Simulation summary

formula & symmetry & method & density of states at the Fermi energy including spin-orbit interaction [per eV per atom] \\
\hline
SrIr2Al9 & I41/amd & DFT (r2SCAN) & 0.45 \\
Cu-Au-Zn compound Cu2Au4Zn3 & C2/m & DFT (r2SCAN) & 0.26 \\